{"formula": "Ag2HgSiTeSe3", "sg": "P1", "xc": "r2SCAN+rVV10", "cell volume V [Å³]": 207.8, "number of formula units Z": 1}
{"formula": "Hf2VN4", "sg": "P63/mmc", "xc": "DFT-r2SCAN", "cell volume V [Å³]": 162.5, "number of atoms in the cell": 14, "volume per atom [Å³]": 11.61}
{"formula": "PrNi", "sg": "Cmcm", "xc": "rev-vdW-DF2", "cell volume V (8 atoms) [Å³]": 175.0}
{"formula": "Ba2TiMnO6", "sg": "Fm-3m", "xc": "PET-OMat-S (machine-learned potential)", "remark": "not the ground state", "cell volume V [Å³]": 511.5, "number of atoms in the cell": 40}
{"formula": "titanium diselenide (TiSe2)", "sg": "R3m", "xc": "GFN1-xTB (tight binding)", "remark": "doubtful: it relaxed to a cell whose proportions differ from the given one's by over 8%", "cell volume V (hexagonal axes) [Å³]": 172.8, "number of atoms in the cell": 9}
{"formula": "RbNp2F8", "sg": "C2/m", "xc": "r2SCAN+U", "cell volume V (22 atoms) [Å³]": 348.3}
{"formula": "Ba24Mo7SeO48", "sg": "P-1", "xc": "r2SCANh", "cell volume V (Z = 1) [Å³]": 1330}
{"formula": "CuHg2GaTe4", "sg": "I-42m", "xc": "DFT (LDA)", "cell volume V [Å³]": 479.9, "number of formula units Z": 2}
{"formula": "A15 Zr3Au", "xc": "DFT-PBE", "cell volume V [Å³]": 168.4, "number of formula units Z": 2}
{"formula": "Sc3Rh3P2S", "sg": "P-62m", "xc": "DFT-r2SCAN", "cell volume V [Å³]": 136.7, "number of formula units Z": 1}
{"formula": "Sr2HfZrO6", "sg": "Cm", "xc": "DFT-r2SCAN", "cell volume V (20 atoms) [Å³]": 304.3, "volume per atom [Å³]": 15.22}
{"formula": "UNi2Al3", "sg": "P6/mmm", "xc": "DFT-r2SCAN", "remark": "not the ground state", "cell volume V (6 atoms) [Å³]": 93.90}
{"formula": "CrMnRu4", "sg": "Amm2", "xc": "DFT-r2SCAN", "cell volume V (Z = 2) [Å³]": 160.3}
{"formula": "Au7Cu", "sg": "Fmmm", "xc": "vdW-DF2", "cell volume V [Å³]": 628.7, "number of atoms in the cell": 32}
{"formula": "ZnTl2Se4", "sg": "I-4", "xc": "DFT (LDA)", "cell volume V (14 atoms) [Å³]": 366.8}
{"formula": "InGaTe2", "sg": "P3m1", "xc": "rVV10", "cell volume V [Å³]": 274.1, "number of formula units Z": 2}